DFT results

Na5CuF8 (Cmmm); DFT-r2SCAN; average Bader charge of Na 0.90 e; average Bader charge of Cu 1.72 e; average Bader charge of F -0.78 e
CaMoO4 (I41/amd), (101) surface, ending in Ca over 2 O, from the bulk band edges; DFT-r2SCAN; surface ionization potential (IP) 6.66 eV
monoclinic AsPO5 (No. 15), hole carriers; r2SCAN with spin–orbit coupling; thermopower S with 1e+18 carriers/cm³ at 900 K 860 uV/K; thermopower S with 1e+19 carriers/cm³ at 900 K 661 uV/K; thermopower S with 1e+20 carriers/cm³ at 900 K 463 uV/K; thermopower S with 1e+21 carriers/cm³ at 900 K 267 uV/K
rhombohedral Al7Co2Fe2 (No. 166); DFT-r2SCAN; density 4.24 g/cm^3; formation energy with respect to competing phases 229 meV atom⁻¹; crystal binding energy relative to isolated atoms 4.12 eV atom⁻¹; density of states at the Fermi energy 0.50 per eV per atom
tetragonal Rh2VTa (No. 123); r2SCAN with spin–orbit coupling; tantalum orbital moment m_orb for S ∥ c -0.003 μ_B; Ta orbital magnetic moment (spin quantization axis along b) -0.001 μ_B; V orbital magnetic moment (spin quantization axis along b) 0.000 μ_B
B2 RuTi (No. 221); optB86b-vdW (remark: without LO-TO splitting); top zone-centre optical mode 226 cm-1
C15 Os2La (No. 227); DFT-r2SCAN; real part of the dielectric function at 633 nm -17; imaginary part of the dielectric function at 633 nm 27
tetragonal CdZnTe2(001) [zincblende (100)] on rhombohedral GeTe(11-20); r2SCAN+rVV10; work of separation (WoS) 0.37 J/m^2; shortest nearest-neighbor distance across the interface 2.68 Å; interface dipole Δ 0.32 eV